Simulation summary

Li2CeN2 (space group P-3m1) by DFT (r2SCAN) => volume 12 Å³ per atom
trigonal VMo5N3 (space group P3m1, no. 156) by r2SCAN+SOC => volume 12 Å³ per atom